DFT results

Formula, Symmetry, Functional, Refractive index at long wavelengths, Electronic permittivity, Birefringence at long wavelengths, Birefringence at 589 nm, Onset of direct absorption at 1 per μm [eV]
C₁₄H₁₁N₃S₂, P1̄, r2SCAN+rVV10 shifted to the HSE06 gap, 2.24, 5.03, 1.112, 1.167, 1.79